Computed values

When the (100) surface of SrCa(CO3)2 (space group Pmc21) (ending in O over SrCO, from the bulk band edges) is calculated with r2SCAN, the surface electron affinity χ is 1.66 eV. We ran HSE06 on the (010) surface of Na2Cu5Si4O14 (space group P-1) (ending in Cu over CuO, from the bulk band edges) and found that its surface electron affinity χ is 3.03 eV. We ran r2SCAN+U+rVV10 on the (010) surface of CoPO3F·3H2O (space group P-1) (terminated by H over H and F, from the bulk band edges) and found that its surface electron affinity χ is 2.20 eV. When a sheet of germanium monoxide (GeO) (space group Imm2) (2-layer) is calculated with HSE06, the surface electron affinity χ is 2.84 eV. When the (010) surface of Ba3Ga10GeO20 (space group C2/m) (ending in 2 O over 2 Ga, from the bulk band edges) is calculated with HSE06, the surface electron affinity χ is 3.53 eV. When the (011) surface of weberite-type Ag2NiGaF7 (terminated by 2 F (out of 3 F) over F, from the bulk band edges) is calculated with HSE06, the surface electron affinity χ is 4.69 eV. When the (11-20) surface of GaAl4P2As3 (space group R3m) (5.9 Å thick film) is calculated with HSE06, the surface electron affinity χ is 4.87 eV. When the (001) surface of BaIn2Se4 (space group Fddd) (terminated by half a plane of Ba over Se, In2Se2, Se, Ba and Se, from the bulk band edges) is calculated with HSE06, the surface electron affinity χ is 2.12 eV.